Computed values

## β-silicon nitride, starting from the P63 structure
DFT-PBE results
total-energy difference E − E_P31c: -0.26 meV per atom